First-principles data

ordered In0.5Al0.5Cl3 (space group C2, #5), 2D form, 3-layer by r2SCAN+rVV10 → E_vac − E_CBM 3.78 eV